Simulation summary

PET-OMat-S+D3(BJ) (machine-learned potential) run on HfTiSi2O8 (I-4m2, #119) finished: unit cell volume = 248.1 Å³, number of formula units Z = 2, volume per atom = 10.34 Å³
HSEsol run on Y3AlPo6 (Cmc21) finished: unit cell volume = 1359 Å³, number of formula units Z = 4
vdW-DF-cx run on Ca2CdO3 (Immm, #71) finished: unit-cell volume (12 atoms) = 161.7 Å³, volume per atom = 13.48 Å³
r2SCAN run on Ca2NiSn2 (C2/m) finished: conventional cell volume = 492.0 Å³, number of atoms in the cell = 20
PBEsol run on LuAuOS (Cmme, #67) finished: unit-cell volume (16 atoms) = 265.4 Å³, volume per atom = 16.59 Å³
LAK run on rutile SnO2 finished: cell volume = 73.40 Å³, number of atoms in the cell = 6, volume per atom = 12.23 Å³
revPBE run on 2H-SnS2 (remark: it relaxed far from the starting structure) finished: volume of the conventional unit cell = 103.4 Å³, number of atoms in the cell = 3
r2SCAN run on Cs2Pb2O3 (R3m, #160) finished: unit cell volume (hexagonal axes) = 622.2 Å³, number of formula units Z = 3
MACE-MPA-0 (machine-learned potential) run on SnGeSTe (R3m, #160) finished: unit cell volume (hexagonal axes) = 329.2 Å³, number of formula units Z = 3, volume per atom = 27.43 Å³
PET-OMat-S (machine-learned potential) run on SrAgAl2Si (Imm2) finished: cell volume = 210.1 Å³, number of atoms in the cell = 10
r2SCAN run on BaIr2P2 (P3121, #152) finished: volume of the unit cell (15 atoms) = 304.9 Å³
PBEsol run on CdSc2O4 (P-42m, #111) finished: unit cell volume (Z = 1) = 114.5 Å³, volume per atom = 16.36 Å³
r2SCAN run on ZnCo2S4 (Fd-3m) finished: unit-cell volume (Z = 8) = 879.8 Å³, volume per atom = 15.71 Å³
PET-OMat-S (machine-learned potential) run on CaIr2Sn7 (I4/mmm) finished: unit cell volume = 480.4 Å³, number of formula units Z = 2
r2SCAN+U run on VO2 (P4/nmm) finished: volume of the unit cell = 63.78 Å³, number of formula units Z = 2
GFN1-xTB (tight binding) run on Al5P2As3 (I-4m2) finished: unit cell volume = 429.9 Å³, number of atoms in the cell = 20